## Sc2FePd (P4/mmm)
rMS-RPBEl results
unit cell volume: 66.49 Å³
number of atoms in the cell: 4
volume per atom: 16.62 Å³

## HfRuTaO7 (Immm)
r2SCAN+rVV10 results
unit cell volume (Z = 4): 510.4 Å³
volume per atom: 12.76 Å³

## ZrVN2 (Pmm2)
r2SCAN meta-GGA results
unit cell volume (Z = 1): 42.11 Å³

## NaBiO₃ (No. 62)
r2SCAN meta-GGA results
unit cell volume (20 atoms): 258.4 Å³
volume per atom: 12.92 Å³

## SrZn2N2 (P2/m)
r2SCAN meta-GGA results
unit cell volume: 74.26 Å³
number of formula units Z: 1

## Sr5Sb4O15 (P-3m1)
HSE06 hybrid DFT results
unit cell volume (Z = 1): 319.7 Å³
volume per atom: 13.32 Å³

## tetragonal Sr₂CaWO₆
r2SCAN meta-GGA results
unit cell volume: 276.4 Å³
number of atoms in the cell: 20
volume per atom: 13.82 Å³

## Ir₃Sn₂S₂ (No. 166)
GGA-PBE results
unit cell volume (hexagonal axes, Z = 3): 389.3 Å³

## KAgBeSiS₄ (No. 82)
r2SCAN meta-GGA results
unit cell volume: 329.0 Å³
number of formula units Z: 2
volume per atom: 20.56 Å³

## BaS₂ (No. 140)
HSEsol results
unit cell volume (Z = 4): 319.6 Å³
volume per atom: 26.63 Å³

## WMoPd4 (P4/mmm)
EAM (force field) results
unit cell volume: 95.62 Å³
number of formula units Z: 1

## Pb₁₂O₁₇ (No. 10)
GGA-PBEsol results
unit cell volume (58 atoms): 1006 Å³

## Pr2MnTiO6 (Fm-3m)
GGA-PBEsol results
remark: not the ground state
unit cell volume: 443.0 Å³
number of atoms in the cell: 40

## Au₂RuO₆ (No. 2)
r2SCAN+U results
unit cell volume: 294.1 Å³
number of formula units Z: 2
volume per atom: 16.34 Å³

## Cs₈TeSe₃ (No. 139)
r2SCAN meta-GGA results
unit cell volume: 1260 Å³
number of formula units Z: 2

## RhAsTe (No. 31)
r2SCAN+rVV10 results
unit cell volume: 122.3 Å³
number of atoms in the cell: 6
volume per atom: 20.38 Å³

## Os₂Au₅Si (No. 55)
r2SCAN meta-GGA results
unit cell volume (16 atoms): 258.5 Å³

## SnGe₂S₆ (No. 43)
r2SCAN+rVV10 results
unit cell volume: 1909 Å³
number of atoms in the cell: 72

## Ti₁₃Co₈Al₉ (No. 160)
GGA-PBE results
unit cell volume (hexagonal axes, 90 atoms): 1289 Å³

## BaPd₂Si (No. 166)
HSEsol results
unit cell volume (hexagonal axes, Z = 3): 263.3 Å³

## GaN
r2SCAN+rVV10 results
unit cell volume: 45.20 Å³
number of formula units Z: 2
volume per atom: 11.30 Å³

## ZnScAlSnN₄ (No. 6)
LAK results
unit cell volume (8 atoms): 106.2 Å³

## Li₂AcInSe₃S (No. 8)
GGA-PBEsol results
unit cell volume (Z = 2): 377.3 Å³

## LuV₃₁C₃₁H (No. 8)
r2SCAN meta-GGA results
unit cell volume: 1157 Å³
number of atoms in the cell: 128
volume per atom: 9.040 Å³

## ZrV₂B₄ (No. 71)
r2SCAN meta-GGA results
unit cell volume (Z = 2): 134.7 Å³

## Pt₂Sn₂MoWS₁₂ (No. 5)
rev-vdW-DF2 results
unit cell volume: 759.3 Å³
number of formula units Z: 2

## CsOH (Cmc21)
r2SCAN meta-GGA results
unit cell volume: 222.4 Å³
number of formula units Z: 4

## KAgZn₂F₆ (No. 123)
GGA-PBEsol results
unit cell volume: 130.4 Å³
number of atoms in the cell: 10
volume per atom: 13.04 Å³

## SnSb (P63/mmc)
PET-OMAD-S (machine-learned potential) results
unit cell volume (Z = 2): 113.9 Å³

## NbMoCr₃C₂ (No. 8)
r2SCAN meta-GGA results
unit cell volume: 150.1 Å³
number of formula units Z: 2

## cubic CaSiO₃ perovskite
r2SCAN meta-GGA results
unit cell volume (Z = 1): 45.70 Å³

## Ni₂InGaO₅ (No. 2)
r2SCAN+U results
unit cell volume: 393.1 Å³
number of atoms in the cell: 36